Simulation summary

Au2SrS2 (I41/amd, No. 141), manganese-for-strontium substitution (MnSr), optimal growth conditions for forming the defect
functional: r2SCAN+rVV10 with HSE06 band edges
charge-state +2 formation energy (EF at the VB maximum): 1.36 eV
charge-state -1 formation energy (EF at the VB maximum): 3.86 eV
charge-state -2 formation energy (EF at the VB maximum): 6.77 eV
charge-state -3 formation energy (EF at the VB maximum): 9.04 eV

vulcanite copper(II) telluride (Pmmn, No. 59)
functional: the RPA on formation and cohesion (on r2SCAN's orbitals)
formation energy in the random phase approximation: -0.10 eV atom⁻¹
cohesive energy E_coh from ACFDT-RPA: 2.83 eV atom⁻¹
experiment: formation enthalpy -6 kcal/mol (298 K), cohesive energy 578 kJ/mol (heats of formation)

MoV2SiO6 (P1, No. 1), calculated at 300 K
functional: r2SCAN+U
phononic part of the thermal conductivity for heat flow along the crystallographic a axis: 12 W/(m K)
lattice thermal conductivity κl in the b direction: 12 W/(m K)
κL along c: 15 W/(m K)

Sc2Se3 (scandium sesquiselenide) (Pnma, No. 62)
functional: mBEEF
strong optical absorption onset E_onset at 10 μm⁻¹: 1.916 eV
reflectivity R(λ = 589 nm): 34.19 %
589 nm refractive index: 3.728
extinction coefficient κ (λ = 589 nm): 0.550
193 nm refractive index: 1.365
extinction coefficient κ (λ = 193 nm): 1.662

SnNbHf2 (P4/mmm, No. 123)
functional: r²SCAN
resistivity × MFP, worst axis: 15.5 ×10⁻¹⁶ Ω m²

Cd5S3SeTe (Imm2)
functional: r²SCAN
lowest ω_opt(Γ) (< 0 if imaginary): 30.18 cm^-1

Ca3WO6 (tricalcium tungstate) (R-3, No. 148), interstitial oxygen (O_i)
functional: r2SCAN with HSE06 band edges
remark: further charges may be stable
number of unpaired electrons in the +1 charge state: 1
number of unpaired electrons in the 0 charge state: 0.00
number of unpaired electrons in the -2 charge state: 0.00

SnWO4(010)/Tl2BeF4(100) interface
functional: r2SCAN+rVV10 with HSE06 band edges
valence band offset (film relative to the substrate): 1.38 eV
conduction band offset (film relative to the substrate): -1.91 eV